DFT results

According to the RPA on the bulk modulus (on r2SCAN's orbitals), Ba2NF (space group R-3m) has a bulk modulus in the random-phase approximation of 50.7 GPa. According to the RPA on the bulk modulus (on r2SCAN's orbitals), AgIn3P2Te2 (space group P-4m2) has a bulk modulus in the random-phase approximation of 58.3 GPa.